Computed values

barium monoaluminate (BaAl2O4) in P6_322, No. 182, S_{O} (5-fold site), 1 out of 24
functional: HSE06
substitution energy E_sub: 3.2 eV

CaMgTi2O6 in R3, No. 146, Cu_{Mg}, 1 out of 4
functional: LDA
remark: doubtful: it includes the strain energy of another functional's geometry
substitution energy E_sub: 4.9 eV

Ba2ScP2 in C2/c, No. 15, Se_{P}, 1 out of 12
functional: r2SCAN+SOC
remark: doubtful: it includes the strain energy of another functional's geometry
substitution energy E_sub: -0.5 eV

Pb3SnS4 in Pm, No. 6, Bi_{Sn}, 1 out of 4
functional: r2SCAN+rVV10
remark: doubtful
substitution energy E_sub: 0.7 eV

zinc sulphide (ZnS) in Cm, No. 8, Se_{Zn} (site 2 of 5), 1 out of 15
functional: MS0
remark: doubtful: it includes the strain energy of another functional's geometry
substitution energy E_sub: 3.6 eV

PtSSe in R-3m, No. 166, vanadium on the Pt site, 1 out of 8
functional: PET-OMat-S (machine-learned potential)
remark: doubtful: it includes the strain energy of another functional's geometry
substitution energy E_sub: -0.5 eV

In2Al in C2/c, Ga substituting for Al, 1 in 8
functional: BLYP
remark: doubtful: it includes the strain energy of another functional's geometry
substitution energy E_sub: 0.0 eV

SrAuSi in P-6m2, Pb substituting for Si, 1 in 8
functional: PBEsol
substitution energy E_sub: 0.4 eV

LiSr2SiO4F in P2_1/m, No. 11, Zn_{Li}, 1 out of 4
functional: HSE06
substitution energy E_sub: 4.3 eV

Ti3NbN in R-3m, No. 166, vanadium on the Nb site, 1 out of 7
functional: MACE-MPA-0 (machine-learned potential)
substitution energy E_sub: 0.1 eV

MgYPd2 in P4/mmm, No. 123, Pb_{Mg}, 1 out of 8
functional: PET-OMAD-S (machine-learned potential)
substitution energy E_sub: 0.9 eV

Ba2YO3F in P4/nmm, No. 129, Rb_{Ba} (5-fold site), 1 out of 8
functional: PET-OMat-S (machine-learned potential)
substitution energy E_sub: 3.4 eV

Mo3Ir in Pm-3n, No. 223, Cd_{Mo}, 1 out of 24
functional: TM
remark: doubtful: it includes the strain energy of another functional's geometry
substitution energy E_sub: 1.5 eV

rhombohedral BiAlO3 in R3c, No. 161, Se_{Bi}, 1 out of 8
functional: r2SCAN
substitution energy E_sub: 4.4 eV

YZr2Zn9 in C2/m, No. 12, Nb_{Zr}, 1 out of 6
functional: r2SCAN+SOC
remark: doubtful: it includes the strain energy of another functional's geometry
substitution energy E_sub: 0.5 eV

ZrTi2C3 in I4/mmm, No. 139, N_{C} (next to 2 Ti and 4 Zr), 1 out of 15
functional: PET-OMat-S (machine-learned potential)
substitution energy E_sub: -2.5 eV

Cd2HgSeTe2 in C2, No. 5, Sb_{Te}, 1 out of 8
functional: HSE06
remark: doubtful: it includes the strain energy of another functional's geometry
substitution energy E_sub: 1.5 eV

beta-zirconium monosilicide, Co_{Si}, 1 out of 12
functional: r2SCAN+rVV10
substitution energy E_sub: 1.4 eV

HfPt2Ni in P4/mmm, Sc substituting for Hf, 1 in 8
functional: r2SCAN
substitution energy E_sub: -0.4 eV

Ti2TaW2N5 in P3m1, No. 156, C_{N} (next to 3 Ta and 3 Ti), 1 out of 20
functional: SG4
remark: doubtful: it includes the strain energy of another functional's geometry
substitution energy E_sub: 2.0 eV

ordered GaTe0.375S0.625 in P1, No. 1, Br_{S} (site 4 of 5), 1 out of 10
functional: rVV10
remark: doubtful
substitution energy E_sub: 0.7 eV

Be2SSe in P-4m2, Te substituting for S, 1 in 16
functional: r2SCAN+D4
substitution energy E_sub: 2.1 eV

KGeTaS5 in P-1, No. 2, Zr_{Ta}, 1 out of 6
functional: r2SCAN+rVV10
remark: doubtful: it includes the strain energy of another functional's geometry
substitution energy E_sub: -0.5 eV